First-principles data

Q: What does r²SCAN give for NbCrAs2 [P-3m1, #164]?
A: The volume of the unit cell is 69.84 Å³ and the number of formula units Z is 1.

Q: What does PBEsol give for Ag2MgSiO4 [I-4, #82]?
A: The volume of the conventional unit cell (16 atoms) is 205.1 Å³.